DFT results

* CoAgInSe₃ in Cm: MACE-MPA-0 (machine-learned potential) (remark: not the ground state) incompressibility 42 GPa
* MnSnO₄ in I-4m2: r2SCAN+U incompressibility 171 GPa
* Ti₂MnAu₉ in P4/mmm: PET-OMat-S (machine-learned potential) incompressibility 116 GPa
* V₃PdPt₁₂ in P4/mmm: r²SCAN incompressibility 250 GPa
* Zr₅Ge₃ in P6₃/mcm: r²SCAN incompressibility 129 GPa
* RbAlAsH in P6₃mc: vdW-DF3-opt1 incompressibility 37 GPa
* Ba₂Sr₂SeSTe₂ in Pm, superlattice with 2/2 periodicity: PET-OMat-S (machine-learned potential) incompressibility 34 GPa
* Zn2ZrO4 in Pbam: PET-MAD-S 1.6 (machine-learned potential) incompressibility 168 GPa